DFT results

r²SCAN with spin–orbit coupling run on SrYAuTeSe2 in Cmcm finished: r2SCAN band gap with spin-orbit coupling = 1.14 eV